Computed values

Sc8FeGa3 (P6_3mc, #186) / r²SCAN / E_hull 6 meV per atom / crystal binding energy relative to isolated atoms 4.21 eV atom⁻¹ / DOS(EF) 0.67 per eV per atom / γ_bare 18.8 mJ/(mol K²) / mass density 4.28 g/cm^3
La4CSe3 (P2/c, #13) / r2SCAN+rVV10 / E_hull 5 meV per atom / crystal binding energy relative to isolated atoms 5.87 eV atom⁻¹ / DOS(EF) 0.41 per eV per atom / γ_bare 7.76 mJ/(mol K²) / mass density 6.30 g/cm^3
Sr2Mg6Zn (C2/m, #12) / r²SCAN / E_hull 75 meV per atom / crystal binding energy relative to isolated atoms 1.74 eV atom⁻¹ / DOS(EF) 0.51 per eV per atom / γ_bare 10.89 mJ/(mol K²) / mass density 2.58 g/cm^3
Ti4PtIn (C2/m, #12) / r²SCAN / E_hull 102 meV per atom / crystal binding energy relative to isolated atoms 4.92 eV atom⁻¹ / DOS(EF) 0.66 per eV per atom / γ_bare 9.36 mJ/(mol K²) / mass density 8.12 g/cm^3 / formation energy per atom including spin-orbit coupling -0.448 eV atom⁻¹
Nb12Au3Al (Pmmm) / r²SCAN / E_hull 6 meV per atom / crystal binding energy relative to isolated atoms 5.85 eV atom⁻¹ / DOS(EF) 1.39 per eV per atom / γ_bare 52.3 mJ/(mol K²) / mass density 10.17 g/cm^3 / formation energy per atom including spin-orbit coupling -0.188 eV atom⁻¹
NbV3Mo2 (P4/mmm, #123) / r²SCAN / E_hull 46 meV per atom / crystal binding energy relative to isolated atoms 5.35 eV atom⁻¹ / DOS(EF) 1.10 per eV per atom / γ_bare 15.60 mJ/(mol K²) / mass density 8.21 g/cm^3
ScHfZr2As4 (P2/m, #10) / r²SCAN / E_hull 41 meV per atom / crystal binding energy relative to isolated atoms 5.47 eV atom⁻¹ / DOS(EF) 0.43 per eV per atom / γ_bare 8.08 mJ/(mol K²) / mass density 7.27 g/cm^3 / formation energy per atom including spin-orbit coupling -1.318 eV atom⁻¹
CaPd2Si3 (C2/m, #12) / r²SCAN / E_hull 117 meV per atom / crystal binding energy relative to isolated atoms 4.61 eV atom⁻¹ / DOS(EF) 0.30 per eV per atom / γ_bare 4.26 mJ/(mol K²) / mass density 5.55 g/cm^3